- hafnium trisulfide (space group P21/m, monoclinic): r²SCAN+rVV10 magnetic moment 0.00 μB/formula unit